First-principles data

Calculations on SiSF₈ (P4̄) with HSE06+D3 yield a net moment of 0.00 μB/formula unit.
Calculations on Li₂MgIn (Fm3̄m) with DFT (r2SCAN) yield a net magnetic moment of 0.00 μB/formula unit.